Simulation summary

crystal  space group  theory  result
cubic SrF2  Fm-3m  r2SCAN  unit-cell volume (Z = 4) 194.3 Å³
tetragonal EuPt<sub>2</sub>In<sub>6</sub>Al  I4/mmm  PBE+U  unit cell volume 471.8 Å³; number of atoms in the cell 20; volume per atom 23.59 Å³